Computed values

monoclinic Mn3 Na2 O8 W1 (C2/c, #15) | PBE+U (remark: another spin order may be lower) | net magnetic moment 13.01 μB/formula unit